With r2SCAN+rVV10, we obtain for cubic RaPb3Br8 in Pm-3m a mean Bader charge (Ra) of 1.59 e, a mean Bader charge (Pb) of 1.27 e and a mean Bader charge (Br) of -0.68 e.
Calculations on In5SbS4Te5 in P3m1 with rev-vdW-DF2 yield a formation energy of -0.35 eV per atom.
With r2SCAN + spin-orbit coupling, we obtain for n-type carriers in monoclinic Tl2CS3 in C2/c a highest power factor over relaxation time (300 K) of 14 ×10¹⁰ W/(m K² s), a highest power factor over relaxation time (600 K) of 29 ×10¹⁰ W/(m K² s) and a highest power factor over relaxation time (900 K) of 36 ×10¹⁰ W/(m K² s).
Calculations on Mg2In3 in R-3m with PET-OMat-S (machine-learned potential) yield an elastic constant C44 of 12.44 GPa, a Poisson's ratio (Hill average) of 0.310, a longitudinal speed of sound in a polycrystal of 3.325 km/s, a transverse speed of sound in a polycrystal of 1.745 km/s and an elastic Debye temperature of 199.9 K.
Calculations on tetragonal CrPd14In in P4/mmm with r²SCAN yield a net magnetic moment of 0.16 μB per atom.
Calculations on Fd-3m ZnAl2O4(100)/Fm-3m MgS(100) with r2SCAN+rVV10 yield a shortest distance across of 1.91 Å.
With PBEsol, we obtain for MgBeZn2Se4 in P3m1 a calculated band gap of 1.82 eV.
With r2SCAN+rVV10, we obtain for cubic SnSe2 in Fd-3m (at 600 K) a cubic forces at classical thermal displacements percent of harmonic of 25, a four phonon percent of heat carrying phonons scattering of 9 and a tunnelling percent of conductivity of 12.
Calculations on monoclinic Ba2SiSe4 in P21/m with r2SCAN and r2SCAN+rVV10 yield a static dielectric constant of 12.9.
With r²SCAN, we obtain for tetragonal Li4UO5 in I4/m a formation energy of -2.71 eV per atom. Experiment gives Li4UO5 (I4/m) a formation enthalpy of -2639.4 kJ/mol (298.15 K, solution calorimetry).
With r²SCAN, we obtain for La6TaO12 in R-3 a states at the Fermi level of 0.52 per eV per atom.
Calculations on monoclinic Np2Mo3Si4 in P21/c with r²SCAN yield a formation energy of -0.56 eV per atom.
Calculations on orthorhombic Ni6Pd8In in Cmmm with r²SCAN yield a volume of 13.5 Å³ per atom.
With r²SCAN, we obtain for hexagonal ScIr3B2 in P6/mmm a mean field temperature of 292 K, a Curie Weiss temperature of 287 K and a magnon bandwidth of 886 meV.
With r²SCAN, we obtain for orthorhombic W2MoMnB4 in Pmm2 an electrons per atom (filled shells, W 5d) of 4.9, a band centre from the Fermi level (filled shells, W 5d) of -4.11 eV, an electrons per atom (filled shells, Mo 4d) of 5.2, a band centre from the Fermi level (filled shells, Mo 4d) of -4.00 eV, an electrons per atom (filled shells, Mn 3d) of 5.7 and a band centre from the Fermi level (filled shells, Mn 3d) of -2.98 eV.
Calculations on a native W interstitial (W(i)) in hexagonal ZnWN2 in P63/mmc with r2SCAN with HSE06 band edges (remark: further charges may be stable) yield an emission width at 300 K (hole capture at charge +1) of 0.26 eV.
Calculations on monoclinic TiGe2O6 in C2/c with r²SCAN yield a shear modulus of 54.3 GPa, a Young's modulus of 137 GPa, a Poisson ratio of 0.26, a density of 4.15 g/cm³, a hydrostatic bulk modulus of 95.4 GPa and a universal anisotropy index of 0.14.
With r2SCAN+rVV10, we obtain for orthorhombic CsSmZnTe3 in Cmcm an elastic constant (C44) of 5.9 GPa, an elastic constant (C55) of 17.4 GPa and an elastic constant (C66) of 15.8 GPa.
With r2SCAN+rVV10 with HSE06 band edges, we obtain for W(110) on Si2N2O(110) (sinoite structure) an electron barrier of 3.77 eV.
Calculations on orthorhombic Fe2PdPt in Cmmm with r²SCAN yield a log moment slope with log volume of 0.32 and a hydrostatic bulk modulus of 199 GPa.
With r²SCAN, we obtain for monoclinic YRh3P2 in C2/m a permittivity at 633 nm (ε1) of 5.7 and a permittivity at 633 nm (ε2) of 24.
With r²SCAN, we obtain for tetragonal SrAu2Sn2 in P4/nmm a formation energy of -0.59 eV per atom.
Calculations on tetragonal HfV2 in I4122 with r²SCAN yield a field gradient Vzz (Hf) of 14.5 ×10²¹ V/m², a field gradient's asymmetry (Hf) of 0.59, a quadrupole coupling size (Hf) of 1182 MHz, a highest NQR line (Hf) of 244 MHz, a field gradient Vzz (V) of 4.09 ×10²¹ V/m² and a field gradient's asymmetry (V) of 0.57.
Calculations on C10H9N3O2S2 in P-1 with r2SCAN+rVV10 yield a hole mass (at 10° from [1−11]) of 1.9 m_e, a hole mass (at 32° from the normal to the bc plane) of 5.8 m_e and a hole mass (at 22° from [011]) of 21 m_e.